Task: estimate the r²SCAN result for AgNi7 in P4/mmm.
Answer: conventional cell volume 90.98 Å³ and number of atoms in the cell 8

Q: What does SevenNet-0 (machine-learned potential) give for TiGeO$_{4}$ in Cmmm?
A: The unit cell volume is 123.0 Å³ and the number of atoms in the cell is 12.

Q: What does r²SCAN give for AuBa in Fm$\bar{3}$m?
A: The unit cell volume (Z = 4) is 294.5 Å³.

Q: What does SOGGA give for Ba2Sr3SnS6 in C2?
A: The unit-cell volume (Z = 2) is 665.4 Å³.

Task: estimate the r²SCAN result for AuGa3O6 in P2/m.
Answer: unit cell volume (20 atoms) 233.8 Å³ and volume per atom 11.69 Å³

Q: What does r²SCAN give for Rh$_{8}$MoTa in Cmmm?
A: The volume of the unit cell is 285.6 Å³ and the number of formula units Z is 2.

Q: What does r²SCAN give for ZnPtRhHf in I$\bar{4}$m2?
A: The cell volume is 124.1 Å³ and the number of atoms in the cell is 8.

Q: What does r2SCAN+D3(BJ) give for TiNb$_{2}$Se$_{6}$ in C2/m?
A: The volume of the conventional unit cell (Z = 2) is 403.5 Å³.

Task: estimate the SOGGA result for Na5AuCl4 in C2/m.
Answer: volume of the conventional unit cell (Z = 2) 453.4 Å³

Q: What does r²SCAN give for Au$_{17}$La$_{2}$ in R$\bar{3}$m?
A: The unit-cell volume (hexagonal axes, 57 atoms) is 1131 Å³.

Task: estimate the r2SCAN+rVV10 result for Hf$_{5}$LiTe$_{10}$ in P$\bar{1}$.
Answer: volume of the conventional unit cell (Z = 1) 470.6 Å³ and volume per atom 29.41 Å³

Q: What does PBEsol give for HfSi$_{2}$GeO$_{8}$ in P$\bar{1}$?
A: The unit cell volume is 110.9 Å³ and the number of atoms in the cell is 12.

Q: What does GFN1-xTB (tight binding) give for rutile TiO2 in P42/mnm?
A: The conventional cell volume (Z = 2) is 55.60 Å³.

Q: What does r²SCAN give for Zn$_{2}$CdSb$_{3}$ in P2$_{1}$/c?
A: The unit-cell volume is 657.4 Å³ and the number of atoms in the cell is 24.

Task: estimate the r2SCAN+rVV10 result for AgCs$_{5}$As$_{2}$ in R$\bar{3}$m.
Answer: cell volume (hexagonal axes) 939.4 Å³ and number of atoms in the cell 24

Q: What does r²SCAN give for W$_{2}$Ge$_{3}$Si in P$\bar{4}$m2?
A: The unit cell volume (6 atoms) is 92.40 Å³.

Task: estimate the r2SCAN+SOC result for TiInNaF$_{6}$ in P312.
Answer: conventional cell volume 154.2 Å³, number of atoms in the cell 9 and volume per atom 17.13 Å³

Task: estimate the HISS+SOC result for PtIrGeSi in Pmn2$_{1}$.
Answer: conventional cell volume 118.8 Å³ and number of formula units Z 2

Q: What does PBEsol give for Fe$_{3}$Gd in R$\bar{3}$m?
A: The unit cell volume (hexagonal axes, Z = 9) is 511.9 Å³.

Task: estimate the r2SCAN+rVV10 result for Bi$_{2}$BaLi$_{2}$ in P4/nmm.
Answer: unit cell volume 278.3 Å³ and number of atoms in the cell 10

Q: What does PBE give for TaNb$_{4}$C$_{2}$N$_{3}$ in P$\bar{6}$m2?
A: The unit cell volume (10 atoms) is 111.8 Å³.

Q: What does r²SCAN give for Sc$_{4}$YSbAs$_{4}$ in I4/m?
A: The unit cell volume (20 atoms) is 448.8 Å³ and the volume per atom is 22.44 Å³.

Q: What does r²SCAN give for InAl3N4 in P-43m?
A: The unit-cell volume is 92.40 Å³ and the number of formula units Z is 1.

Q: What does PBEsol give for Cd$_{3}$Ag$_{3}$Mg$_{2}$ in P$\bar{6}$m2?
A: The unit cell volume (8 atoms) is 147.3 Å³.